First-principles data

A sheet of YCuMnTe3 (space group Cmcm) (2 layers) was studied in rVV10, where its energy of cleavage equals 0.38 J/m². Within r2SCAN+rVV10, Te2 Y5 Zn2 (space group Cmce) is found to have a resistivity × MFP, worst axis of 53.5 ×10⁻¹⁶ Ω m² and a degree of transport spin polarisation of 52 %. Ge1 Rb2 S3 (space group C2/m) was studied in r2SCAN+rVV10, where its magnetization M equals 0.00 Bohr magnetons per atom. Within DFT-r2SCAN, Rh1 Sc2 (space group I4/mmm) is found to have a crystallographic density D$_{x}$ of 5.51 g/cc, a cohesive energy per atom of 5.17 eV atom⁻¹ and a DOS(E$_{F}$) of 0.723 per eV per atom. Within DFT-r2SCAN, Y4P3Se (space group I4/mmm) is found to have a density of electronic states g(E) within roughly 0.2 eV on either side of the Fermi level of 0.204 states/eV per atom. Within r2SCAN0, Bi3 Li1 O12 Sr4 (space group Im$\bar{3}$m) is found to have a computed energy gap of 3.10 eV. Within DFT-HSE06, CdAs2 (space group I4122) is found to have a computed energy gap of 0.93 eV. Measurements on CdAs2 (I4122) find a band gap of 1.0 eV (approximate value, crystalline). Within r2SCAN+rVV10, Mg1 Sb2 Sr1 (space group P4/nmm) is found to have an average Sr Bader charge of 1.41 e, an average Mg Bader charge of 1.54 e and an average Sb Bader charge of -1.48 e. Ag4 Ga1 Zn3 (space group P4/mmm) was studied in DFT-r2SCAN, where its Ag 4d electron count per atom (filled states) equals 9.8, its normalized first moment of the occupied Ag 4d projected density of states about E$_{F}$ equals -5.49 eV, its Zn 3d electron count per atom (filled states) equals 10, its normalized first moment of the occupied Zn 3d projected density of states about E$_{F}$ equals -7.93 eV, its Ga 4s electron count per atom (filled states) equals 1.4 and its normalized first moment of the occupied Ga 4s projected density of states about E$_{F}$ equals -6.20 eV. lithium metatantalate (space group P$\bar{1}$) (at T = 300 K) was studied in DFT-r2SCAN, where its median phonon mean free path for heat conduction equals 27 nm, its κ-weighted median phonon speed equals 3.0 km/s and its median heat-carrier lifetime equals 9.2 ps. Within r2SCAN+rVV10 with HSE06 band edges, a NaYS$_{2}$(10$\bar{1}$4) (R$\bar{3}$m)/CaTe(100) (Fm$\bar{3}$m) heterostructure is found to have an E$_{v}$(NaYS$_{2}$) - E$_{v}$(CaTe) of -1.19 eV and an E$_{c}$(NaYS$_{2}$) - E$_{c}$(CaTe) of -0.03 eV. Ag2 Al9 Ca3 (space group Immm) was studied in DFT-r2SCAN, where its E$_{f}$ equals -0.28 eV atom⁻¹.